Calculated properties

Compound  Space group  Method  Result
Au6CuPd5  Cmmm, orthorhombic  r2SCAN meta-GGA  minimum Cu–Au interatomic distance 2.69 Å; minimum Pd–Au interatomic distance 2.72 Å
AuNiLaGe2  I-4m2, tetragonal  r2SCAN meta-GGA  minimum Au–Ge interatomic distance 2.52 Å; minimum Ni–Ge interatomic distance 2.52 Å; minimum La–Ge interatomic distance 3.31 Å
MgCs2Br4  I4/mmm, tetragonal  r²SCAN+rVV10  minimum Mg–Br interatomic distance 2.67 Å; minimum Cs–Br interatomic distance 3.59 Å
In2CaTe4  Cccm, orthorhombic  r²SCAN+rVV10  minimum In–Te interatomic distance 2.79 Å; minimum Ca–Te interatomic distance 3.37 Å